{"formula": "AgCd2AlTe4", "sg": "I-42m", "xc": "PBEsol, with HSE06's band energies", "share of electron resistivity from LA and TA phonon scattering (nearest 5%) [%]": 0.00, "electron momentum relaxation time [fs]": 77, "mobility of electrons along the most favourable axis, calculated with full matrix elements [cm2/V·s]": 1000, "magnitude of the Seebeck coefficient at an electron concentration of 10¹⁸ cm⁻³ in that model [μV K⁻¹]": 220, "HSE06 electron DOS effective mass [m₀]": 0.12, "electron mobility perpendicular to the c axis in a tetragonal, trigonal or hexagonal crystal [cm2/V·s]": 1000}